DFT-r2SCAN run on Ag12 Al17 (I-43m, #217) finished: total magnetic moment per formula unit = 0.00 μB
DFT-r2SCAN run on Ni9Zn2Sb (P4/mmm) finished: total magnetic moment per formula unit = 0.00 μB
DFT-HSE06 run on Fe1 O12 Sc4 V3 (P-1, #2) (remark: another spin order may be lower) finished: total magnetic moment per formula unit = 11.0 μB
r²SCAN+rVV10 run on Cs1 Pd3 Te2 (P-3m1, #164) finished: total magnetic moment per formula unit = 0.00 μB
r²SCAN+rVV10 run on LaYBi (P4/nmm) finished: total magnetic moment per formula unit = 0.10 μB
DFT-r2SCAN run on 2H-BaMnO3 (P6_3/mmc, #194) (remark: other calculations of this phase find no net moment) finished: total magnetic moment per formula unit = 3.0 μB
r²SCAN+rVV10 run on Te5 V1 Y2 (C2, #5) (remark: the magnetic order is undecided) finished: total magnetic moment per formula unit = 3.00 μB
DFT-r2SCAN run on RaBaPt2 (Amm2) finished: total magnetic moment per formula unit = 0.00 μB
r²SCAN+rVV10 run on Cu2 La1 Pd1 (Cmcm, #63) finished: total magnetic moment per formula unit = 0.00 μB
PBEsol+SOC run on Ga1 Mn2 Ta1 (P4/mmm, #123) finished: total magnetic moment per formula unit = 2.40 μB
DFT (LDA) run on Mn1 Mo1 S4 (P2/m, #10) (remark: another spin order may be lower) finished: total magnetic moment per formula unit = 2.53 μB
r²SCAN+U run on Ca1 Ge2 O6 V1 (C2/c, #15) finished: total magnetic moment per formula unit = 0.00 μB
DFT-r2SCAN run on Pt12 Si5 (I4/m, #87) finished: total magnetic moment per formula unit = 0.00 μB
DFT-r2SCAN run on Ag2 Li1 P1 S4 (I-42m, #121) finished: total magnetic moment per formula unit = 0.00 μB
RPBE run on tetragonal KO2 (I4/mmm) finished: total magnetic moment per formula unit = 1.00 μB
DFT-HSE06 run on Ag1 N1 Ni3 (Pm-3m, #221) finished: total magnetic moment per formula unit = 1.32 μB
r²SCAN+U run on HfTi2O5 (P63/mmc) finished: total magnetic moment per formula unit = 0.00 μB
DFT-r2SCAN run on Cu5RuO4 (P2/m) (remark: the magnetic order is undecided) finished: total magnetic moment per formula unit = 0.00 μB
DFT-r2SCAN run on Cr1 N2 Nb1 (P4/mmm, #123) (remark: another spin order may be lower) finished: total magnetic moment per formula unit = 2.53 μB
WC run on Fe2InSi (P4/mmm) (remark: another spin order may be lower) finished: total magnetic moment per formula unit = 1.47 μB
DFT-r2SCAN run on H2 Mg1 (Pnma, #62) finished: total magnetic moment per formula unit = 0.00 μB
HISS run on Al4 Co1 Pt1 Rh2 (R-3m, #166) finished: total magnetic moment per formula unit = 1.85 μB
DFT (LDA) run on CaRh2Ge2 (I4/mmm) finished: total magnetic moment per formula unit = 0.00 μB
DFT-PBEsol run on Cr1 Ga1 Ru2 (Fm-3m, #225) (remark: other calculations of this phase find no net moment) finished: total magnetic moment per formula unit = 1.15 μB
N12 run on Cu1 Ni1 Pt1 (P3m1, #156) (remark: doubtful) finished: total magnetic moment per formula unit = 0.40 μB
r²SCAN+rVV10 run on Ba2 Se2 Si1 Te2 (P2_1/m, #11) finished: total magnetic moment per formula unit = 0.00 μB
r²SCAN+rVV10 run on Br4 O1 Rb1 W1 (C2/m, #12) finished: total magnetic moment per formula unit = 0.00 μB
DFT-r2SCAN run on B2 Co9 Ge4 (I-42m, #121) finished: total magnetic moment per formula unit = 6.87 μB
r²SCAN+U run on Ag2CoPdF6 (P-1) finished: total magnetic moment per formula unit = 0.00 μB
DFT-r2SCAN run on Ge1 Ru1 Zr1 (Ima2, #46) finished: total magnetic moment per formula unit = 0.00 μB
PBE0 run on wurtzite MnO (P6_3mc, #186) finished: total magnetic moment per formula unit = 0.00 μB
DFT-r2SCAN run on Ac3 As1 Ba2 S4 (I4/mmm, #139) finished: total magnetic moment per formula unit = 0.00 μB